First-principles data

HSE gives C₁₀H₁₀N₂S₆Zn [No. 15] a calculated bandgap of 3.30 eV.
r2SCAN with HSE06 band edges gives Cl on O's site in tetragonal SrSnO3 [I4/mcm] (site 4a at 0 0 0.25, in the growth that favours it most) an E_form (EF at midgap) of 1.51 eV.
r2SCAN+rVV10 predicts that Bi₄Pd₄Ba₃ [No. 71] has an unscreened Drude ħω_p of 3.00 eV, a smallest principal Drude plasma energy ħω_p of 2.06 eV, a lowest-energy plasmon of 10.85 eV, a solar absorptance αs (opaque) of 53 %, a luminous transmittance of a 10 nm thick film of 49 % and a hyperbolic bandwidth of 0.25 eV.
r2SCAN + SOC gives SbO₅As [No. 15] a valence-band spin splitting of 0.00 meV, a spin-splitting parameter α of the valence band of 0.00 eV Å, a spin-splitting energy ΔE (CB) of 0.00 meV and a conduction band spin splitting parameter αc of 0.00 eV Å.
r²SCAN gives Pt₅Fe₄Nb [No. 123] a plasma energy of 4.85 eV, an RMS Fermi velocity of 4.58 ×10⁵ m/s, a ρλ of 10.4 ×10⁻¹⁶ Ω m², a lowest Drude plasma frequency of 2.61 eV, an ωp,max of 5.64 eV and a best-axis ρλ of 7.67 ×10⁻¹⁶ Ω m².
r2SCAN+rVV10 predicts that SnPO₃F (tin(II) monofluorophosphate) [No. 14] has a Vzz at the Sn nucleus of -24.0 ×10²¹ V/m², an asymmetry parameter of the electric field gradient at Sn of 0.21, a Vzz at the P nucleus of 6.58 ×10²¹ V/m², an asymmetry parameter of the electric field gradient at P of 0.06, a Vzz at the F nucleus of 16.7 ×10²¹ V/m² and an asymmetry parameter of the electric field gradient at F of 0.01.
SG4 predicts that Ca2Mg5Y [I4/mmm] has a density of electronic states g(E) within roughly 0.4 eV on either side of the Fermi level of 0.715 states/eV per atom.
HSE gives KV(HPO3)2 [Cmc21] a largest unsigned sphere-projected magnetic moment among vanadium sites of 1.56 μ_B.
r²SCAN gives Zn₄Ni₄Sr₃ [No. 71] a ρ of 6.07 g/cm3, an energy above the convex hull of competing phases of 145 meV/atom, an energy of cohesion of 2.78 eV per atom and a Fermi-level density of states of 0.51 per eV per atom.
r²SCAN gives spodumene (AlLiSi₂O₆) a formation energy from the elements of -3.03 eV per atom. Measurements on it find a formation enthalpy of -729.4 kcal/mol, or -3.163 eV/atom (α-spodumene).
r2SCAN+rVV10 predicts that Cs₄H₂IBr [No. 10] has a calculated lowest direct bandgap of 3.30 eV and a calculated SOC-corrected band gap of 3.25 eV.
r2SCAN with HSE06 band edges gives the Sn vacancy (V_Sn) in rutile tin dioxide an emission FWHM at 300 K for electron capture in charge state +1 of 0.47 eV.
r²SCAN gives Ti7VN8 [Fm-3m] an average linear thermal expansion coefficient at 1000 K of 9.1 ×10⁻⁶ K⁻¹ and an average linear thermal expansion coefficient at 1300 K of 9.3 ×10⁻⁶ K⁻¹.
HISS predicts that the (11-20) surface of GaAl3P2As2 [P3m1] (7.9 Å film) has a CBM depth below vacuum of 3.59 eV.
r2SCAN + SOC predicts that Co2Ni3 [R-3m] has a spin part of the magnetisation of 1.27 T. Experiment gives Ni0.6Co0.4 (alloy, fcc, Fm-3m) a saturation magnetisation of 1.16 T.
r2SCAN+U+rVV10 gives KSrFeCl5 [C2/c] a formation energy relative to the convex hull of 95 meV/atom and a ρ of 2.44 g/cm3.